Calculated properties

Mo2SBr2 (Cmcm)
functional: r2SCAN+rVV10
bulk modulus: 34 GPa

Sr4Al5Sn (Amm2)
functional: SevenNet-0 (machine-learned potential)
bulk modulus: 32 GPa

Pd4Au3Zn (I4/mmm, no. 139)
functional: r2SCAN
bulk modulus: 154 GPa

BaNiGa3 (Cmcm, no. 63)
functional: r2SCAN
bulk modulus: 59 GPa

ScCrPd6 (P4/mmm, no. 123)
functional: r2SCAN
bulk modulus: 161 GPa

Cu3TeSe2 (Imm2, no. 44)
functional: PBEsol
bulk modulus: 72 GPa

NbRh4Ga5 (P4/mmm)
functional: r2SCAN
bulk modulus: 198 GPa

ZrCu2Cd (Fm-3m, no. 225)
functional: r2SCAN
bulk modulus: 127 GPa

LaScCu2 (P4/mmm, no. 123)
functional: r2SCAN
bulk modulus: 72 GPa

MgGa2Te4 (R-3m, no. 166)
functional: r2SCAN+rVV10
bulk modulus: 30 GPa

PN2H (phospham) (P2_12_12_1, no. 19)
functional: r2SCAN
bulk modulus: 67 GPa

Ba2PdIn3 (Cm)
functional: r2SCAN
bulk modulus: 35 GPa